DFT results

* CaIn2As2Se2S2 (space group R-3m): HSE06 with spin-orbit coupling energy gap Eg from HSE06 with spin-orbit interaction 0.00 eV, signed inversion gap at the HSE06 level (positive if normal, negative if inverted) -0.09 eV
* Ga2Te3 (space group Cc): HSE06 with spin-orbit coupling energy gap Eg from HSE06 with spin-orbit interaction 1.05 eV